According to DFT (r2SCAN), Ga$_{4}$Mn in Im$\bar{3}$m has a conventional cell volume (10 atoms) of 173.4 Å³.
According to DFT (r2SCAN), Sc2MgPt9 in P4/mmm has a conventional cell volume of 186.5 Å³ and a number of formula units Z of 1.
At the PET-OMat-S (machine-learned potential) level, Nb3V2CN4 in R-3m shows a conventional cell volume (hexagonal axes) of 306.7 Å³ and a number of formula units Z of 3.
At the hybrid DFT (HSE06) level, GaNd$_{3}$O$_{6}$ in Cmc2$_{1}$ shows a conventional cell volume of 595.6 Å³ and a number of atoms in the cell of 40.
According to DFT (r2SCAN), Ba$_{5}$Ho$_{8}$O$_{21}$Zn$_{4}$ in I4/m has a conventional cell volume (76 atoms) of 1065 Å³.
According to PET-MAD-S 1.6+D3(BJ) (machine-learned potential), Sc2AlIn3N6 in Cm has a conventional cell volume (24 atoms) of 339.6 Å³.
According to DFT (r2SCAN), Pd3Cu in P2/m has a conventional cell volume (8 atoms) of 113.3 Å³.
At the DFT-PBEsol level, NbO in Pm$\bar{3}$m shows a conventional cell volume of 73.48 Å³ and a number of atoms in the cell of 6.
At the DFT (r2SCAN) level, GaInLa$_{2}$O$_{6}$ in P2$_{1}$/c shows a conventional cell volume of 259.4 Å³ and a number of atoms in the cell of 20.
At the r2SCAN+rVV10 level, Se$_{2}$TaTe$_{2}$W in P3m1 shows a conventional cell volume (Z = 1) of 143.2 Å³.
At the DFT (r2SCAN) level, Mn2Ni4InGa in P4/mmm shows a conventional cell volume (8 atoms) of 102.5 Å³.
At the r2SCAN+rVV10 level, ZrPI in P3m1 shows a conventional cell volume of 83.86 Å³ and a number of formula units Z of 1.